SrSc4O6 (Cmcm, no. 63)
functional: DFT (r2SCAN)
nearest-neighbour Sc–O distance: 2.03 Å
nearest-neighbour Sr–O distance: 2.44 Å

BaMgBr4 (I4_1/a, no. 88)
functional: r2SCAN+rVV10
nearest-neighbour Mg–Br distance: 2.51 Å
nearest-neighbour Ba–Br distance: 3.28 Å

Ta5Ga2Sn (I4/mcm, no. 140)
functional: DFT (r2SCAN)
Ga–Ga nearest-neighbor distance: 2.56 Å
nearest-neighbour Ta–Ga distance: 2.64 Å
nearest-neighbour Ta–Sn distance: 2.82 Å

ZrFe2BC (Cmcm, no. 63)
functional: DFT (r2SCAN)
nearest-neighbour Fe–C distance: 1.84 Å
nearest-neighbour Fe–B distance: 2.14 Å
nearest-neighbour Zr–C distance: 2.37 Å

Ba4Se3Br (I4/mmm)
functional: r2SCAN+rVV10
nearest-neighbour Ba–Se distance: 3.20 Å
nearest-neighbour Ba–Br distance: 3.29 Å

YRhIn4Ga (P4/mmm, no. 123)
functional: DFT (r2SCAN)
nearest-neighbour Rh–In distance: 2.73 Å
nearest-neighbour In–Ga distance: 3.17 Å
nearest-neighbour Y–In distance: 3.17 Å

Rb3AuSn4 (Pmmn, no. 59)
functional: DFT (r2SCAN)
nearest-neighbour Au–Sn distance: 2.80 Å
nearest-neighbour Rb–Au distance: 3.54 Å

ScPd6Zn5 (Cmmm, no. 65)
functional: DFT (r2SCAN)
nearest-neighbour Pd–Zn distance: 2.63 Å
nearest-neighbour Sc–Pd distance: 2.71 Å

RbCeFeS3 (Cmcm, no. 63)
functional: r2SCAN+rVV10
nearest-neighbour Fe–S distance: 2.31 Å
nearest-neighbour Ce–S distance: 2.80 Å
nearest-neighbour Rb–S distance: 3.35 Å

Sc4Pt3Cu (R-3m, no. 166)
functional: DFT (r2SCAN)
nearest-neighbour Sc–Pt distance: 2.79 Å
nearest-neighbour Sc–Cu distance: 2.83 Å

Li3Al2VO6 (C2/m, no. 12)
functional: r2SCAN+U
nearest-neighbour Al–O distance: 1.92 Å
nearest-neighbour V–O distance: 2.01 Å
nearest-neighbour Li–O distance: 2.05 Å

Bi3SbTe2 (C2/c, no. 15)
functional: r2SCAN+rVV10
nearest-neighbour Bi–Sb distance: 3.10 Å
nearest-neighbour Bi–Te distance: 3.15 Å

Ti7P4 (C2/m, no. 12)
functional: DFT (r2SCAN)
nearest-neighbour Ti–P distance: 2.41 Å

Ni5Cu (P-6m2, no. 187)
functional: DFT (r2SCAN)
Ni–Ni nearest-neighbor distance: 2.45 Å
Cu–Cu nearest-neighbor distance: 2.46 Å

ZrNi4P2 (P4_2/mnm, no. 136)
functional: DFT (r2SCAN)
nearest-neighbour Ni–P distance: 2.24 Å
nearest-neighbour Zr–P distance: 2.73 Å

CuNi2Ge4O12 (P-1, no. 2)
functional: r2SCAN+U
nearest-neighbour Ge–O distance: 1.74 Å
nearest-neighbour Ni–O distance: 1.89 Å
nearest-neighbour Cu–O distance: 1.90 Å

Ca2IrCu2 (C2/c, no. 15)
functional: DFT (r2SCAN)
nearest-neighbour Ir–Cu distance: 2.52 Å
nearest-neighbour Ca–Cu distance: 2.88 Å

RbPdF5 (Imma, no. 74)
functional: DFT (r2SCAN)
nearest-neighbour Pd–F distance: 1.90 Å
nearest-neighbour Rb–F distance: 2.79 Å

Li2PtP2 (P4/mbm)
functional: DFT (r2SCAN)
P–P nearest-neighbor distance: 2.20 Å
nearest-neighbour Pt–P distance: 2.34 Å
nearest-neighbour Li–P distance: 2.65 Å

YMn2BC (Cm)
functional: DFT (r2SCAN)
nearest-neighbour Mn–C distance: 1.83 Å
nearest-neighbour Mn–B distance: 2.11 Å
nearest-neighbour Y–C distance: 2.46 Å

Mn5Ni8Sn3 (R-3m, no. 166)
functional: DFT (r2SCAN)
nearest-neighbour Mn–Ni distance: 2.49 Å
nearest-neighbour Ni–Sn distance: 2.59 Å

TaNi2B4 (Immm)
functional: DFT (r2SCAN)
B–B nearest-neighbor distance: 1.76 Å
nearest-neighbour Ni–B distance: 2.06 Å
nearest-neighbour Ta–B distance: 2.38 Å

CaAg2Zn9 (R-3m, no. 166)
functional: DFT (r2SCAN)
Zn–Zn nearest-neighbor distance: 2.50 Å
nearest-neighbour Ag–Zn distance: 2.90 Å
nearest-neighbour Ca–Zn distance: 2.97 Å

Ni3Al7 (Im-3m)
functional: DFT (r2SCAN)
nearest-neighbour Ni–Al distance: 2.43 Å

Y8RhPt5 (I-4, no. 82)
functional: DFT (r2SCAN)
nearest-neighbour Y–Rh distance: 2.77 Å
nearest-neighbour Y–Pt distance: 2.82 Å

La2Mn3IrSi4 (P-4m2, no. 115)
functional: DFT (r2SCAN)
nearest-neighbour Ir–Si distance: 2.45 Å
nearest-neighbour Mn–Si distance: 2.45 Å
nearest-neighbour La–Si distance: 3.20 Å

MgTi2Pt2CuZn2 (P-4m2)
functional: DFT (r2SCAN)
nearest-neighbour Ti–Cu distance: 2.62 Å
nearest-neighbour Ti–Pt distance: 2.62 Å
nearest-neighbour Pt–Zn distance: 2.65 Å
nearest-neighbour Mg–Zn distance: 2.70 Å

Zn2Ta2VO8 (C2/c, no. 15)
functional: r2SCAN+U
nearest-neighbour Ta–O distance: 1.84 Å
nearest-neighbour Zn–O distance: 1.94 Å
nearest-neighbour V–O distance: 2.10 Å

C26H30O10 (P-1)
functional: r2SCAN+rVV10
nearest-neighbour C–H distance: 1.08 Å
nearest-neighbour C–O distance: 1.21 Å
C–C nearest-neighbor distance: 1.38 Å

La2Fe2Ni15 (R-3m, no. 166)
functional: DFT (r2SCAN)
Fe–Fe nearest-neighbor distance: 2.28 Å
Ni–Ni nearest-neighbor distance: 2.38 Å
nearest-neighbour La–Ni distance: 2.99 Å

SrNi2Ga2 (P4/nmm)
functional: DFT (r2SCAN)
nearest-neighbour Ni–Ga distance: 2.41 Å
nearest-neighbour Sr–Ni distance: 3.18 Å

NH4PO2N2H4 (P2_1/c, no. 14)
functional: r2SCAN+rVV10
nearest-neighbour N–H distance: 1.02 Å
nearest-neighbour P–O distance: 1.51 Å